At the r2SCAN+rVV10 level, RuInF6 (C2/m) shows a net magnetization of 0.00 μ_B/atom. According to r2SCAN+U, FeNa2F5 (C2/c) has a net magnetization of 0.00 μ_B/atom.